DFT results

According to r²SCAN+rVV10, a-SiYOxNy (Si:Y = 95:5, O:N = 30:70) (remark: a learned potential made the glass; this method failed its lab check; its conductivities tend to be low) has a harmonic (Allen-Feldman) thermal conductivity at 600 K of 1.51 W/(m K).

According to r²SCAN+rVV10, amorphous Ge27S73 (remark: a learned potential made the glass; this method failed its lab check; its conductivities tend to be low) has a harmonic (Allen-Feldman) thermal conductivity at 600 K of 0.185 W/(m K).